DFT results

We ran DFT (r2SCAN) on indium monosulfide (Pnnm) (for T = 300 K) and found that its κ-weighted median phonon group velocity for transport along the most conductive direction is 1.6 km/s and its median lifetime of phonons carrying heat along the best-conducting direction is 38 ps.
We ran r2SCAN+U on CuCoGaF6 (P-31c) (at 300 K) and found that its v_median of heat carriers along the axis of smallest κ is 1.1 km/s and its median τph (heat carriers, lowest-κ direction) is 1.3 ps.
We ran r2SCAN+rVV10 on Ba2HfS5Zn (Cmc21) (for T = 300 K) and found that its κ-weighted median phonon group velocity for transport along the most conductive direction is 1.6 km/s and its median lifetime of phonons carrying heat along the best-conducting direction is 9.0 ps.
When InLaTe2 (Amm2) (for T = 300 K) is calculated with r2SCAN+rVV10, the v_median of heat carriers along the axis of smallest κ is 1.3 km/s and the median τph (heat carriers, lowest-κ direction) is 6.7 ps.
We ran r2SCAN+rVV10 on BrClCr2Te2 (Pmm2) (for T = 300 K) and found that its κ-weighted median phonon group velocity for transport along the most conductive direction is 1.8 km/s and its median lifetime of phonons carrying heat along the best-conducting direction is 18 ps.
When BaO7Te2Zn (Ama2) (for T = 300 K) is calculated with DFT (r2SCAN), the v_median of heat carriers along the axis of smallest κ is 2.0 km/s and the median τph (heat carriers, lowest-κ direction) is 31 ps.
We ran r2SCAN+rVV10 on AgIrCl6 (C2) (at 300 K) and found that its κ-weighted median phonon group velocity for transport along the most conductive direction is 1.2 km/s and its median lifetime of phonons carrying heat along the best-conducting direction is 7.5 ps.
When KCuPO4 (Cmce) (at 600 K) is calculated with DFT (r2SCAN), the v_median of heat carriers along the axis of smallest κ is 2.0 km/s and the median τph (heat carriers, lowest-κ direction) is 5.8 ps.
We ran r2SCAN+rVV10 on MnPt3Se8 (R-3m) (for T = 600 K) and found that its v_median of heat carriers along the axis of smallest κ is 0.98 km/s and its median τph (heat carriers, lowest-κ direction) is 42 ps.
When bulk Janus 3R-molybdenum sulfide selenide (for T = 600 K) is calculated with r2SCAN+rVV10, the κ-weighted median phonon group velocity for transport along the most conductive direction is 2.8 km/s and the median lifetime of phonons carrying heat along the best-conducting direction is 14 ps.
When BMnO3 (C2/c) (for T = 600 K) is calculated with r2SCAN+U, the κ-weighted median phonon group velocity for transport along the most conductive direction is 3.2 km/s and the median lifetime of phonons carrying heat along the best-conducting direction is 2.2 ps.
When Al5Sb3Te3 (Pmm2) (for T = 300 K) is calculated with r2SCAN+rVV10, the κ-weighted median phonon group velocity for transport along the most conductive direction is 1.5 km/s and the median lifetime of phonons carrying heat along the best-conducting direction is 29 ps.
We ran DFT (r2SCAN) on Sr3Si2B6O16 (P-1) (at 300 K) and found that its κ-weighted median phonon group velocity for transport along the most conductive direction is 2.8 km/s and its median lifetime of phonons carrying heat along the best-conducting direction is 9.0 ps.
We ran DFT (r2SCAN) on AlC3Nb4 MAX phase (for T = 600 K) and found that its v_median of heat carriers along the axis of smallest κ is 1.6 km/s and its median τph (heat carriers, lowest-κ direction) is 12 ps.
We ran DFT (r2SCAN) on B6Ga4O15 (R3) (for T = 600 K) and found that its v_median of heat carriers along the axis of smallest κ is 2.7 km/s and its median τph (heat carriers, lowest-κ direction) is 6.4 ps.
When CsFeMo2O8 (P-3) (at 300 K) is calculated with r2SCAN+U, the κ-weighted median phonon group velocity for transport along the most conductive direction is 1.6 km/s.
We ran DFT (r2SCAN) on InNTi2 (P63/mmc) (for T = 600 K) and found that its κ-weighted median phonon group velocity for transport along the most conductive direction is 2.1 km/s and its median lifetime of phonons carrying heat along the best-conducting direction is 4.8 ps.
When Cu2NiSnO4 (P2/m) (at 600 K) is calculated with r2SCAN+U, the κ-weighted median phonon group velocity for transport along the most conductive direction is 3.4 km/s and the median lifetime of phonons carrying heat along the best-conducting direction is 25 ps.
When BaP10 (Cmc21) (for T = 300 K) is calculated with DFT (r2SCAN), the κ-weighted median phonon group velocity for transport along the most conductive direction is 2.3 km/s and the median lifetime of phonons carrying heat along the best-conducting direction is 4.4 ps.
We ran r2SCAN+U on AsBaCrO6 (P312) (for T = 600 K) and found that its v_median of heat carriers along the axis of smallest κ is 2.3 km/s and its median τph (heat carriers, lowest-κ direction) is 5.9 ps.
When BiO8Pt3 (P63mc) (for T = 300 K) is calculated with DFT (r2SCAN), the v_median of heat carriers along the axis of smallest κ is 1.1 km/s and the median τph (heat carriers, lowest-κ direction) is 61 ps.
When MnRuSe2 (P-4m2) (for T = 600 K) is calculated with r2SCAN+rVV10, the κ-weighted median phonon group velocity for transport along the most conductive direction is 1.8 km/s and the median lifetime of phonons carrying heat along the best-conducting direction is 9.7 ps.
We ran DFT (r2SCAN) on BRbS3 (P21/c) (for T = 600 K) and found that its v_median of heat carriers along the axis of smallest κ is 1.3 km/s and its median τph (heat carriers, lowest-κ direction) is 3.2 ps.
We ran r2SCAN+U on ZnMnSi2O6 (C2/c) (at 600 K) and found that its v_median of heat carriers along the axis of smallest κ is 2.6 km/s and its median τph (heat carriers, lowest-κ direction) is 4.2 ps.